crystal & space group & system & functional & remark & result & measured \\
\hline
Gd2Si2O7 & P41212 & - & r2SCAN shifted to the HSE06 gap & - & refractive index at long wavelengths 1.77; electronic permittivity 3.12; refractive index at 589 nm 1.78; birefringence at long wavelengths 0.022; birefringence at 589 nm 0.023; Abbe number 66 & - \\
breathing pyrochlore CuInCr4S8 & - & - & r2SCAN meta-GGA & - & mean Bader charge (Cu) 0.59 e; mean Bader charge (In) 1.37 e; mean Bader charge (Cr) 1.41 e; mean Bader charge (S) -0.95 e & - \\
In on AlGaAs2(001) & - & - & r2SCAN with HSE06 band edges & this method failed a lab check: a barrier's change between two contacts on one III–V crystal; this method failed a lab check: a barrier's change between two nitrides or other such compounds on Si or Ge & electron barrier 1.15 eV; hole barrier 0.59 eV & - \\
Ti2Pd2Pt & No. 63 & - & r2SCAN meta-GGA & - & mean Bader charge (Ti) 1.56 e; mean Bader charge (Pd) -0.79 e; mean Bader charge (Pt) -1.54 e & - \\
CuMg2WO6 & No. 14 & - & r2SCAN meta-GGA & - & electron density of states mass 8.5 m_e; effective density of conduction states at 300 K 6.3e+20 per cm³; distance to the next conduction band of its spin 0.00 eV; hole mass 9.0 m_e; hole density of states mass 16 m_e; effective density of valence states at 300 K 1.6e+21 per cm³ & - \\
TaMn2Ge & No. 123 & Ga atom occupying a Ge lattice site, dopant: Ga, 25% & DFT (PBEsol) & - & lattice constant a 4.087 Å; lattice constant c 3.079 Å; mean distance from the doped site to its 8 nearest neighbours 2.582 Å; change in volume per atom 0.394 % & - \\
Cd7S2Te5 & No. 160 & neutral missing Cd atom (site 3 of 7), 42-atom supercell, referenced to the pure elements & DFT (PBEsol) & - & defect formation energy 2.2 eV & - \\
Pd3B & No. 62 & - & r2SCAN meta-GGA & - & interband ε2 (0.5 eV) 73; interband ε2 (0.75 eV) 55; interband ε2 (1 eV) 40; interband ε2 (1.25 eV) 32; interband ε2 (1.5 eV) 29; interband ε2 (2 eV) 18 & - \\
Cs2TeBr3Cl3 & Cm & - & r2SCAN meta-GGA & - & lowest optical phonon at the zone centre (negative if imaginary) 28.17 cm⁻¹; mean electronic relative permittivity 3.405; long-wavelength refractive index (mean over directions) 1.845 & - \\
F-43m ZnTe(100) on F-43m CdSe(100), fit 3 & - & - & r2SCAN+rVV10 with HSE06 band edges & this method missed its lab check & conduction offset (film less substrate) 1.46 eV & the interface of ZnTe with CdSe: conduction band offset = 1.35 eV (ZnTe's edge is the higher, film) \\
CaMnB2O5 & No. 14 & - & HSE06 hybrid DFT & - & computed band gap 4.9 eV & - \\
Ba5RhAg2 & C2/c & - & r2SCAN meta-GGA & - & resistivity times mean free path along worst axis 65.2 ×10⁻¹⁶ Ω m² & - \\